Simulation summary

At the DFT (PBEsol) level, TcBa2NaH6 (P-3m1) shows a volume of the unit cell of 153.4 Å³ and a number of atoms in the cell of 10. According to RPBE, zincblende SiGe has a unit-cell volume of 178.7 Å³ and a number of atoms in the cell of 8. At the r2SCAN meta-GGA level, Cu2Ti2Th2O (I4/mmm) shows a cell volume V (Z = 2) of 255.6 Å³. According to r2SCAN meta-GGA, Pd5LaGe2 (C2/m) has a conventional cell volume of 283.6 Å³ and a number of formula units Z of 2. At the r2SCAN meta-GGA level, PbLi2O3 (Immm) shows a unit cell volume of 127.2 Å³ and a number of atoms in the cell of 12. At the r2SCAN meta-GGA level, RuV (Imma) shows a unit cell volume of 106.8 Å³ and a number of formula units Z of 4. According to r2SCAN meta-GGA, Ru2LaP (Cmcm) has a volume of the unit cell of 291.8 Å³, a number of atoms in the cell of 16 and a volume per atom of 18.24 Å³. At the r2SCAN meta-GGA level, NbW2B4 (Immm) shows a volume of the conventional unit cell of 137.8 Å³, a number of atoms in the cell of 14 and a volume per atom of 9.840 Å³. At the MACE-MPA-0 (machine-learned potential) level, Al2Ni (P-3m1) shows a unit cell volume (3 atoms) of 41.48 Å³. At the PET-OMAD-S (machine-learned potential) level, RuCoAl2 (Fm-3m) shows a unit cell volume (Z = 4) of 195.6 Å³. According to DFT (PBEsol), CuV5 (P4/mmm) has a cell volume V (6 atoms) of 76.55 Å³ and a volume per atom of 12.76 Å³. According to r2SCAN+rVV10, C4H10BN3 (P21/c) has a unit cell volume (72 atoms) of 606.2 Å³. According to HSE06 hybrid DFT, Sc7HfV7O32C (Fmm2) has a cell volume V (Z = 4) of 2183 Å³. At the r2SCAN+rVV10 level, Cu2Bi2Se5 (C2/m) shows a volume of the unit cell of 905.4 Å³, a number of atoms in the cell of 36 and a volume per atom of 25.15 Å³. At the DFT (PBEsol) level, ZnCd2CuO4 (Amm2) shows a cell volume of 210.1 Å³ and a number of formula units Z of 2. According to BEEF-vdW, TiTa3Nb2N6 (R32) has a unit cell volume (hexagonal axes) of 381.7 Å³ and a number of formula units Z of 3. At the r2SCAN meta-GGA level, Ru3TaZr2 (Cmmm) shows a volume of the unit cell of 200.5 Å³ and a number of formula units Z of 2. At the PET-OMat-S (machine-learned potential) level, Hf8C5N (C222) shows a cell volume V of 394.9 Å³ and a number of formula units Z of 2. According to PET-OMat-S (machine-learned potential), TiPbO3 (R3m) has a conventional cell volume (hexagonal axes, Z = 3) of 194.2 Å³. According to PBE+rVV10L, Zr2SiGe (Pmn21) has a cell volume (8 atoms) of 146.3 Å³. At the r2SCAN meta-GGA level, WAl2 (Cmmm) shows a volume of the unit cell (12 atoms) of 179.7 Å³. According to HSE06 hybrid DFT, Ti2NbC2 (R-3m) has a conventional cell volume (hexagonal axes, Z = 3) of 183.8 Å³ and a volume per atom of 12.26 Å³. At the DFT (PBEsol) level, MgO (Fm-3m) shows a unit cell volume of 77.48 Å³ and a number of atoms in the cell of 8. According to r2SCAN+rVV10, BiSnZnCdSbTe (P3m1) has a unit cell volume (Z = 1) of 199.1 Å³.